Compound & Space group & Theory & Remark & Result \\
\hline
monoclinic PdSnTe4 & C2/m, no. 12 & vdW-DF2 & - & unit cell volume 401.1 Å³; number of formula units Z 2 \\
triclinic LiNbI2Br4 & P1, no. 1 & HSEsol & - & unit cell volume 256.9 Å³; number of formula units Z 1 \\
triclinic Na3Fe2S4 & P-1, no. 2 & r2SCAN meta-GGA & - & cell volume (Z = 2) 398.3 Å³ \\
rhombohedral InSbS2 & R-3m, no. 166 & DFT (PBEsol) & - & unit cell volume (hexagonal axes) 291.0 Å³; number of formula units Z 3; volume per atom 24.25 Å³ \\
rhombohedral SnAl2GeO6 & R3, no. 146 & DFT (PBE) & - & volume of the conventional unit cell (hexagonal axes) 320.9 Å³; number of formula units Z 3 \\
orthorhombic In3Na5O4 & Pmm2, no. 25 & revPBE & - & volume of the unit cell (12 atoms) 236.7 Å³; volume per atom 19.73 Å³ \\
tetragonal Sr2AlSbO6 & I4/m, no. 87 & HSE06 hybrid DFT & - & volume of the unit cell (Z = 2) 233.6 Å³ \\
In2Ga2PAs3 & P3m1 & r2SCAN meta-GGA & - & cell volume 199.4 Å³; number of formula units Z 1 \\
rhombohedral WNb2Mo3Co7 & R3m, no. 160 & DFT (PBE) & doubtful & volume of the conventional unit cell (hexagonal axes, 39 atoms) 508.9 Å³; volume per atom 13.05 Å³ \\
monoclinic InAlGa2Se6 & Cm, no. 8 & HSE06 hybrid DFT & - & unit cell volume 475.0 Å³; number of formula units Z 2 \\
tetragonal NbW4Mo5 & P4/mmm, no. 123 & r²SCAN+rVV10 & - & cell volume (Z = 1) 158.2 Å³ \\
orthorhombic NbGe & Immm, no. 71 & r2SCAN meta-GGA & - & unit-cell volume 141.4 Å³; number of atoms in the cell 8 \\
Heusler Co2FeGe & Fm-3m, no. 225 & PBE0 & - & volume of the conventional unit cell 186.6 Å³; number of formula units Z 4 \\
Ag2ZnSnSe3S & Cm & BEEF-vdW & - & unit cell volume (16 atoms) 431.7 Å³ \\
trigonal ordered Sn0.25Si0.25Ge0.5 & P3m1, no. 156 & DFT (PBE) & - & unit-cell volume 206.8 Å³; number of atoms in the cell 8 \\
trigonal CaMgVI6 & P312, no. 149 & rev-vdW-DF2 & - & conventional cell volume (Z = 1) 317.3 Å³ \\
CuAu-type NaBi & - & PET-MAD-S 1.6 (machine-learned potential) & - & cell volume 56.64 Å³; number of formula units Z 1 \\
CaMgW2Se8 & I-4 & DFT (PBEsol) & - & unit-cell volume (Z = 2) 624.7 Å³; volume per atom 26.03 Å³ \\
SrAu5 & P6/mmm & DFT (PBEsol) & - & cell volume V (Z = 1) 124.1 Å³ \\
monoclinic Ba3Fe4CrO12 & C2, no. 5 & r²SCAN+U & - & cell volume (40 atoms) 653.2 Å³ \\
tetragonal CrTiO4 & I41md, no. 109 & DFT (PBE) & - & unit-cell volume (Z = 4) 242.9 Å³ \\
tetragonal Y2Pd2O5 & P42/m, no. 84 & r2SCAN meta-GGA & - & unit cell volume 224.1 Å³; number of atoms in the cell 18; volume per atom 12.45 Å³ \\
orthorhombic Si2CGe & Pmn21, no. 31 & PET-OMat-S (machine-learned potential) & - & unit cell volume (8 atoms) 126.0 Å³ \\
NiAs-type ZrTe & P63/mmc, no. 194 & HSE06 hybrid DFT & - & cell volume V 94.08 Å³; number of formula units Z 2 \\
rhombohedral Hf2V3Ni & R-3m, no. 166 & HSE06 hybrid DFT & - & conventional cell volume (hexagonal axes) 278.2 Å³; number of atoms in the cell 18; volume per atom 15.45 Å³ \\
β-Bi2Mo2O9 & - & MS2 & - & volume of the unit cell 1528 Å³; number of formula units Z 8; volume per atom 14.69 Å³ \\
hexagonal RaNiO3 & P63/mmc, no. 194 & r2SCAN meta-GGA & - & cell volume V 263.6 Å³; number of atoms in the cell 20 \\
Pb2Sn2SeS3 & Cmmm & DFT (PBEsol) & - & unit cell volume (16 atoms) 406.0 Å³ \\
In2AlP2As & P-3m1 & PET-MAD-S 1.6 (machine-learned potential) & - & unit cell volume (6 atoms) 118.8 Å³ \\
orthorhombic Fe2PtNi & Pmmm, no. 47 & PET-OMat-S (machine-learned potential) & - & unit cell volume 50.66 Å³; number of formula units Z 1; volume per atom 12.67 Å³ \\
tetragonal Sb2S2Te & I4/mmm, no. 139 & PBE+D3(BJ) & - & volume of the conventional unit cell 252.1 Å³; number of formula units Z 2; volume per atom 25.21 Å³ \\
CuAlSiTe4 & I-4 & r²SCAN+rVV10 & - & unit cell volume 399.0 Å³; number of formula units Z 2 \\